DFT results

compound  symmetry  method  result
ordered Ba$_{0.25}$Sr$_{0.75}$CaSn  Pm  GGA-PBEsol  unit-cell volume (12 atoms) 413.9 Å³
Y$_{2}$SeSCl$_{2}$  Pmm2  optPBE-vdW  unit-cell volume (6 atoms) 170.3 Å³; volume per atom 28.38 Å³